MoPt2Cd (P4/mmm, tetragonal)
functional: r2SCAN meta-GGA
unit cell volume: 64.33 Å³
number of formula units Z: 1

LaRhSi (P2_13, cubic)
functional: r2SCAN+rVV10
unit cell volume (12 atoms): 258.6 Å³

Sn4S5 (I4/m, tetragonal)
functional: r2SCAN meta-GGA
unit cell volume (18 atoms): 441.0 Å³

InGa3Sb2As2 (P3m1, trigonal)
functional: r2SCAN+D3(BJ)
unit cell volume: 214.4 Å³
number of formula units Z: 1

CuAl3 (P4/mmm)
functional: DFT (PBE)
unit cell volume (4 atoms): 60.31 Å³

Ra2UO2(PO4)2 (C2/m, monoclinic)
functional: r2SCAN meta-GGA
unit cell volume: 497.4 Å³
number of atoms in the cell: 30

Ti4GaN2 (P63/mmc)
functional: r2SCAN meta-GGA
unit cell volume: 177.5 Å³
number of formula units Z: 2

Sc2S (P4/nmm, tetragonal)
functional: DFT-LDA
unit cell volume: 116.8 Å³
number of atoms in the cell: 6
volume per atom: 19.46 Å³

SrPb3O4 (I4mm, tetragonal)
functional: rVV10
unit cell volume (Z = 2): 318.4 Å³

Nd3Y3Mg23 (R3m, rhombohedral)
functional: r2SCAN meta-GGA
unit cell volume (hexagonal axes, 87 atoms): 2201 Å³
volume per atom: 25.30 Å³

Nb3W5 (I-4m2)
functional: r2SCAN+SOC
unit cell volume: 264.6 Å³
number of atoms in the cell: 16

Rb2Sr2AsSb (P4mm)
functional: PBEsol+D3(BJ)
unit cell volume: 232.0 Å³
number of formula units Z: 1

ScInN2 (R-3m, rhombohedral)
functional: DFT (PBEsol)
unit cell volume (hexagonal axes): 286.9 Å³
number of formula units Z: 6

wurtzite InSb
functional: r2SCAN meta-GGA
unit cell volume (4 atoms): 140.9 Å³

Sc2ZnN (Cmcm, orthorhombic)
functional: r2SCAN meta-GGA
unit cell volume: 242.5 Å³
number of formula units Z: 4
volume per atom: 15.16 Å³

Ba2CaNb3O9 (P-3m1, trigonal)
functional: r2SCAN meta-GGA
unit cell volume: 201.8 Å³
number of atoms in the cell: 15

Fe2Co (P-3m1, trigonal)
functional: DFT (PBEsol)
unit cell volume (Z = 1): 32.98 Å³

YSc2GaAlN5 (Cm, monoclinic)
functional: PET-MAD-S 1.6 (machine-learned potential)
unit cell volume (20 atoms): 223.5 Å³
volume per atom: 11.17 Å³

Rb2SnH6 (Fm-3m, cubic)
functional: r2SCAN meta-GGA
unit cell volume: 624.5 Å³
number of formula units Z: 4

Ca2PdPt2 (Immm, orthorhombic)
functional: r2SCAN meta-GGA
unit cell volume: 208.7 Å³
number of formula units Z: 2
volume per atom: 20.87 Å³

Au6ZnGa (Cmmm)
functional: DFT (PBEsol)
unit cell volume: 262.0 Å³
number of formula units Z: 2
volume per atom: 16.37 Å³

InGaS3 (R3c, rhombohedral)
functional: DFT-LDA
unit cell volume (hexagonal axes, Z = 6): 581.7 Å³
volume per atom: 19.39 Å³

rock salt ZnTe
functional: DFT (PBE)
unit cell volume (8 atoms): 195.1 Å³

CaGeO2(OH)2 (P21/c)
functional: DFT (PBE)
unit cell volume (Z = 2): 149.9 Å³